Ni$_{4}$NaO$_{5}$ [P$\bar{1}$] / r²SCAN / unit-cell volume: 184.6 Å³ / number of atoms in the cell: 20